Simulation summary

| Compound | Symmetry | Method | Remark | Result |
|---|---|---|---|---|
| BaCaTi2O6 | Amm2 | rigid-ion Morse (force field) | doubtful: it relaxed to a cell whose proportions differ from the given one's by over 8% | unit cell volume 242.3 Å³; number of atoms in the cell 20; volume per atom 12.12 Å³ |
| Y$_{2}$AlGaO$_{6}$ | R$\bar{3}$, no. 148 | PW91 | - | conventional cell volume (hexagonal axes) 327.3 Å³; number of formula units Z 3 |
| NaBiO2 | P63/mmc | SevenNet-l3i5 (machine-learned potential) | - | cell volume (8 atoms) 155.1 Å³; volume per atom 19.39 Å³ |
| Cu$_{3}$OCl | Cmme, no. 67 | r2SCAN+D4 | - | conventional cell volume 324.6 Å³; number of atoms in the cell 20 |